PBEsol, harmonic predicts that Hg1 O6 Ra2 W1 (space group No. 225) has a softest optical mode frequency at q = 0 in GGA-PBEsol (negative if unstable) of -73 1/cm, an ω_max(Γ) (PBEsol, no NAC) of 805 1/cm, a lowest cell-doubling zone-boundary phonon frequency from PBEsol (imaginary frequencies given as negative) of -34 1/cm, a PBEsol minimum phonon frequency ω_min (negative if imaginary, otherwise set to 0) of -73 1/cm, a maximum phonon frequency (PBEsol) of 805 1/cm and a PBEsol phonon frequency of the octahedral tilting mode (imaginary shown as negative) of -73 1/cm.

DFT-r2SCAN gives Li1 Zr1 (space group No. 221) a cell volume per atom of 19.0 Å^3/atom.

DFT-PBEsol predicts that ordered Sc0.25In0.25Al0.5N (space group No. 99) has a frequency of the lowest Γ-point optical mode (negative values denote imaginary frequencies) of 52.95 1/cm.

DFT-r2SCAN predicts that Bi1 O8 P2 Sm1 (space group No. 4) has a ρ of 6.26 g/cc and an energy relative to the most stable decomposition products of -1 meV atom⁻¹.

PBE0 predicts that ordered AlTe0.25Se0.5S0.25 (space group No. 156) (-0.75% biaxial strain in the (0001) plane) has a calculated direct gap Eg,dir of 2.781 eV.

PW91 gives ordered Sc0.5In0.25Al0.25N (space group No. 160) a hole effective mass (harmonic mean over directions) of 0.613 m0.

r2SCAN+rVV10 gives Ge1 Ni1 Pd1 Si1 (space group No. 11) a calculated VBM–CBM gap of 0.00 eV.

As measured, Si (Fd-3m) at ambient pressure has a hole mass of 0.52 m_e (density-of-states, heavy and light bands, split-off band excluded). DFT-PBEsol predicts that lonsdaleite elemental silicon (at 2 GPa) (remark: doubtful: the gap is so narrow that the bands may be inverted) has a hole effective mass (harmonic mean over directions) of 0.268 m0.